DFT results

Crystal, Space group, Theory, Result
antimony oxysulfide (Sb2OS2), #12, SevenNet-0 (machine-learned potential), unit cell volume (20 atoms) 478.3 Å³; volume per atom 23.92 Å³
Cs2PbSb2, #72, r2SCAN, unit cell volume 993.0 Å³; number of formula units Z 4